With GFN1-xTB (tight binding), we obtain for Si5Ge3 (space group P-43m) a volume of the unit cell of 182.7 Å³ and a number of formula units Z of 1.

Calculations on RbSbSiO5 (space group Pna21) with r²SCAN yield a volume of the unit cell of 926.7 Å³ and a number of atoms in the cell of 64.

With SCAN, we obtain for PdTe2 (palladium ditelluride) (space group Pa-3) a unit cell volume (Z = 4) of 285.9 Å³.

Calculations on Ta2MoC2 (space group P4/nmm) with r²SCAN yield a volume of the unit cell of 241.6 Å³ and a number of atoms in the cell of 20.

With PET-MAD-S 1.6 (machine-learned potential), we obtain for Ta3S4 (space group P63/m) a unit cell volume (14 atoms) of 267.2 Å³.

With PBEsol, we obtain for Fe3PtCo2 (space group Cmmm) a unit-cell volume of 140.7 Å³ and a number of atoms in the cell of 12.

Calculations on Fe24TeS47 (space group Pm) with r²SCAN yield a unit cell volume of 982.8 Å³ and a number of formula units Z of 1.

Calculations on LiCdScCl6 (space group P-31c) with r²SCAN yield a cell volume of 421.6 Å³ and a number of formula units Z of 2.